crystal, symmetry, functional, result
MnFeCo2Ni4, Pmm2, DFT (PBE), cell volume 89.77 Å³; number of atoms in the cell 8; volume per atom 11.22 Å³
YScCu2Al, No. 136, r2SCAN meta-GGA, cell volume V 370.8 Å³; number of atoms in the cell 20
MgZn4Se5, No. 160, PET-OMat-S (machine-learned potential), cell volume V (hexagonal axes) 728.3 Å³; number of atoms in the cell 30; volume per atom 24.28 Å³
LaPtNiZn, No. 160, PET-OMat-S (machine-learned potential), unit cell volume (hexagonal axes) 238.1 Å³; number of formula units Z 3
Zr3Sn, No. 194, r2SCAN meta-GGA, cell volume V (8 atoms) 178.6 Å³; volume per atom 22.33 Å³
NbMo2C2, No. 166, SevenNet-l3i5 (machine-learned potential), conventional cell volume (hexagonal axes) 183.7 Å³; number of atoms in the cell 15; volume per atom 12.24 Å³
MnFe3Rh4, No. 229, r2SCAN meta-GGA, volume of the unit cell 217.6 Å³; number of atoms in the cell 16; volume per atom 13.60 Å³
BaMnOsO6, P312, PET-OMat-S (machine-learned potential), unit cell volume 136.4 Å³; number of atoms in the cell 9